First-principles data

Within LAK, triclinic ZnAgCuSiSTe3 in P1 (remark: doubtful) is found to have an average electron effective mass of 0.15 m₀.
Sn2PbGeSe2Te2 in Pm was studied in optB86b-vdW (remark: doubtful), where its average electron effective mass equals 0.18 m₀.
rhombohedral In4TeSeS2 in R3m was studied in r²SCAN+D3(BJ), where its average electron effective mass equals 0.13 m₀.
Within GGA-PBEsol, rhombohedral beryllium cadmium selenide (BeCd4Se5) in R3m is found to have an average electron effective mass of 0.08 m₀.